Tl2Cr2TeS6 [C2/m] by r²SCAN → net magnetic moment 0.55 μB per atom
Cr2Pt9Ge [P4/mmm] by r²SCAN → net magnetic moment 0.52 μB per atom
Na3LuF7 [Cm] by r²SCAN → net magnetic moment 0.09 μB per atom
NiWO4 [P21/c], (010) surface, 9.3 Å film by HSE → net magnetic moment 0.33 μB per atom